{"compound": "Cd2PI", "space_group": "I-42d", "method": "r2SCAN+rVV10", "unit cell volume [Å³]": 505.0, "number of atoms in the cell": 16}
{"compound": "Pt2SSe3", "space_group": "P3m1", "method": "DFT (LDA)", "unit cell volume [Å³]": 113.7, "number of formula units Z": 1}
{"compound": "KCaLuH6", "space_group": "P-6m2", "method": "SevenNet-0 (machine-learned potential)", "unit cell volume (9 atoms) [Å³]": 108.1}
{"compound": "MoRh2Cu", "space_group": "I4/mmm", "method": "r2SCAN+SOC", "unit cell volume [Å³]": 108.8, "number of atoms in the cell": 8}
{"compound": "hafnium monosulfide", "space_group": "P63/mmc", "method": "OFR2", "unit cell volume (Z = 2) [Å³]": 66.50, "volume per atom [Å³]": 16.62}
{"compound": "Ba2Ca7", "space_group": "P-31m", "method": "optB88-vdW", "unit cell volume [Å³]": 382.4, "number of formula units Z": 1, "volume per atom [Å³]": 42.49}
{"compound": "Ti2Ag", "space_group": "I4/mmm", "method": "EAM (force field)", "unit cell volume (Z = 2) [Å³]": 107.4}
{"compound": "Bi4Ti3O12", "space_group": "I4/mmm", "method": "DFT (r2SCAN)", "unit cell volume [Å³]": 475.8, "number of atoms in the cell": 38}